Simulation summary

Crystal & Space group & Theory & Unit cell volume (6 atoms) [Å³] \\
\hline
Co$_{4}$PtFe & Pmm2 & BEEF-vdW & 72.87 \\